Ag1 Ga3 in Pm-3m, no. 221 | DFT-r2SCAN | mean Bader charge on silver atoms -0.18 e | mean Bader charge on gallium atoms 0.06 e
Ba16 Mn7 O32 Zr1 in C2/m, no. 12 | r2SCAN+U | bulk modulus 107 GPa
BaAgInF6 in P312 | DFT-r2SCAN | main Raman peak position 489 cm-1 | area percentage of the strongest Raman peak 58 | Raman scattering efficiency of the most intense mode 28 ×10⁻⁹ per cm per sr | Raman efficiency summed over all modes 47 ×10⁻⁹ per cm per sr | mean ε_∞ 2.23
La2 Rh4 Si3 Ti1 in C222, no. 21, Zn-on-Si substitution (4-fold site), on 1 of 9 sublattice sites | SOGGA | electronic density of states near the Fermi level (within about 0.4 eV) 0.715 states/eV per atom